[optB88-vdW] TiNbP2 (space group P-3m1): volume of the unit cell = 64.52 Å³, number of atoms in the cell = 4
[r2SCANh] MoW15Sc16N48 (space group R3): volume of the unit cell (hexagonal axes) = 2762 Å³, number of formula units Z = 3
[DFT (r2SCAN)] Ni14Y3Ca (space group R3m): volume of the unit cell (hexagonal axes) = 745.2 Å³, number of atoms in the cell = 54, volume per atom = 13.80 Å³
[r2SCAN+rVV10] Y2MoO5(O2) (space group P-1): volume of the unit cell (20 atoms) = 237.4 Å³
[hybrid DFT (HSE06)] In4BSb5 (space group R3m): volume of the unit cell (hexagonal axes) = 949.9 Å³, number of atoms in the cell = 30
[r2SCAN+rVV10] BeCaI4 (space group Pnma): volume of the unit cell = 889.7 Å³, number of formula units Z = 4, volume per atom = 37.07 Å³
[DFT (r2SCAN)] Ag (space group Fm-3m): volume of the unit cell = 69.09 Å³, number of atoms in the cell = 4
[r2SCAN+U+rVV10] CrMnSeO6 (space group P21212): volume of the unit cell (Z = 2) = 220.7 Å³
[PET-OMat-S (machine-learned potential)] Zn3HgSeSTe2 (space group Cm): volume of the unit cell = 436.6 Å³, number of formula units Z = 2
[HSEsol] In2Na2Sb7As (space group P21/m): volume of the unit cell = 737.5 Å³, number of formula units Z = 2, volume per atom = 30.73 Å³
[r2SCAN+rVV10] Sr2Si5N8 (space group Pmn21): volume of the unit cell (Z = 2) = 361.8 Å³
[DFT (r2SCAN)] Ir2LaB2C (space group I4/mmm): volume of the unit cell (12 atoms) = 157.5 Å³